Simulation summary

HSE06 predicts that Rb$_4$HClBr$_2$ (space group No. 10) (on the lattice of K4HClBr2) has a calculated lowest direct bandgap of 5.126 eV.
r2SCAN predicts that Cr$_2$ZnBaO$_8$ (space group No. 148) has a bulk modulus B$_0$ of 56 GPa.
r2SCAN gives KInTe$_2$O$_6$ (space group No. 62) (at 300 K) a lattice thermal conductivity of 1.5 W/mK, a phonon thermal conductivity of the isotopically pure crystal of 1.5 W/mK, a lattice thermal conductivity including grain-boundary scattering (100 nm grains) of 1.3 W/mK, a thermal diffusivity due to phonons of 0.73 mm²/s, a volumetric specific heat at constant volume of 2.04 MJ/(m³ K) and a heat-capacity-weighted relative anharmonic linewidth (% of phonon frequency) of 4.8.
r2SCAN and r2SCAN+rVV10 predicts that RbAs (space group No. 19) (remark: signs depend on the cell's orientation) has an electro-optical coefficient r41 of 1.16 pm/V, an electro-optical coefficient r52 of 1.03 pm/V and an electro-optical coefficient r63 of 0.22 pm/V.
r2SCAN gives Rh$_7$Mg$_4$P$_6$ (space group No. 229) a theoretical density of 6.89 g/cm3, a ΔE vs. competing phases of -10 meV/atom, an atomisation energy per atom of 4.68 eV/atom and an electronic DOS g(E$_F$) of 0.26 per eV per atom.
r2SCAN gives PdV$_2$ (space group No. 129) an electronic density of states near the Fermi level (within about 0.2 eV) of 0.862 states/eV per atom, a Drude plasma energy ħω_p averaged over directions of 4.598 eV, a basal-plane Drude plasma energy ħω_p of 5.272 eV, an ω$_p$ ∥ c of 2.800 eV, a direction-averaged resistivity scaling figure of merit (ρ$_{0λ}$) of 9.070 10⁻¹⁶ Ω m² and a product of resistivity and electron mean free path in the ab plane of 6.955 10⁻¹⁶ Ω m².
r2SCAN predicts that BeSiB2N4 (space group I-42m) has a theoretical density of 3.39 g/cm3 and an atomisation energy per atom of 6.21 eV/atom.
r2SCAN predicts that KFr$_3$Br$_3$Cl (space group No. 38) has a bulk modulus B$_0$ of 13 GPa.
LDA predicts that Mg4RhAu (space group P4/mmm) has an electronic density of states near the Fermi level (within about 0.2 eV) of 0.270 states/eV per atom.
GW (G0W0@r2SCAN) gives Ag2W2O7 (space group P-1) a quasiparticle weight at the valence band maximum of 0.74 and a quasiparticle renormalization factor Z at the CBM of 0.79.
r2SCAN+rVV10 predicts that MgHgSe2 (space group P3m1) has a mean net atomic charge of Mg from Bader analysis of 1.65 e, a mean net atomic charge of Hg from Bader analysis of 0.44 e and a mean net atomic charge of Se from Bader analysis of -1.04 e.
r2SCAN+rVV10 predicts that LiMnO$_4$·3H$_2$O (space group No. 186) has an elastic stiffness constant C$_{11}$ of 65.4 GPa, an elastic stiffness constant C$_{12}$ of 24.0 GPa, an elastic stiffness constant C$_{13}$ of 13.0 GPa, an elastic stiffness constant C$_{33}$ of 38.5 GPa and an elastic stiffness constant C$_{44}$ of 13.5 GPa.
r2SCAN predicts that Ba4Zn3In (space group Pmm2) has a Ba 5p orbital occupancy per atom of 6.0, a Ba 5p-band center vs. E$_F$ (occupied states) of -14.37 eV, a Zn 3d orbital occupancy per atom of 10, a Zn 3d-band center vs. E$_F$ (occupied states) of -7.23 eV, an In 5s orbital occupancy per atom of 1.7 and an In 5s-band center vs. E$_F$ (occupied states) of -5.24 eV.
r2SCAN+rVV10 predicts that the 2D heterostructure GeBi$_2$Te$_4$/PtS$_2$ has an adhesion energy of 14.85 meV/Å^2, an interfacial distance of 3.441 angstrom and an interface dipole (ID) of -0.173 eV.
r2SCAN predicts that Mg$_2$BaSi (space group No. 129) has a N(E$_F$) of 0.22 per eV per atom.
r2SCAN+rVV10 gives the wurtzite-structured BeO(10$\bar{1}$0)–Ni(001) interface (remark: this method failed a lab check: a work of adhesion's change between two substrates) a W$_{sep}$ of 1.11 J m-2, a W$_{ad}$ (capped at 2γ_metal) of 1.11 J m-2 and a contact angle of 128 °. In experiments on Ni on BeO, the work of adhesion is 0.187 J/m² (liquid metal, hydrogen atmosphere, contact angle).
PET-OMat-S (machine-learned potential) gives V$_7$Nb$_6$ (space group No. 166) (remark: without LO-TO splitting) a top zone-centre optical mode of 323 cm^-1.
r2SCAN gives Ag3ZnF8 (space group Cm) an Ag 4d orbital occupancy per atom of 9.3, an occupied Ag 4d band center relative to the valence band maximum of -2.50 eV, a Zn 3d orbital occupancy per atom of 9.9, an occupied Zn 3d band center relative to the valence band maximum of -4.10 eV, a F 2p orbital occupancy per atom of 5.7 and an occupied F 2p band center relative to the valence band maximum of -3.42 eV.
r2SCAN+rVV10 gives Sn$_4$AsSe$_3$ (space group No. 139) a mean Bader atomic volume of tin of 23.0 Å³, a mean Bader atomic volume of arsenic of 27.7 Å³ and a mean Bader atomic volume of selenium of 28.9 Å³.
EAM (force field) gives Pt10CuNi (space group Imm2) a cell volume per atom of 14.4 A^3/atom.
r2SCAN gives the (100) surface plane of CdPb$_4$S$_5$ (space group No. 87) (9.2 Å film) a surface energy per unit area of 0.36 J m-2.
r2SCAN gives InZn$_3$Ag$_4$Sr$_2$ (space group No. 115) a hyperbolic bandwidth of 0.00 eV and an average interband ε₂ between 800 and 2500 nm of 41.
r2SCAN+rVV10 predicts that CrSbSe$_4$ (space group No. 12) (at 300 K) (remark: metallic, and in good metals electrons carry most of the heat; the lattice part leaves out scattering by electrons, so may be too high) has a κ$_{ph}$ ∥ a of 2.4 W/mK, a κ$_L$,b of 17 W/mK and a κ$_L$ along c of 15 W/mK.
r2SCAN gives NiLaHf glass (atomic ratio Ni:La:Hf = 69:16:15) (remark: a learned potential made the glass) a density (d) of 9.464 g/cm3, an average bond length of 2.751 angstrom and a formation energy per atom (E$_{form}$) of -0.256 eV/atom.